DFT results

With DFT (PBEsol), we obtain for Sb [I4₁/amd] a conventional cell volume (4 atoms) of 112.8 Å³ and a volume per atom of 28.19 Å³.

With HSE06 hybrid DFT, we obtain for YLaO₃ [P-6m2] a conventional cell volume of 102.3 Å³, a number of atoms in the cell of 5 and a volume per atom of 20.45 Å³.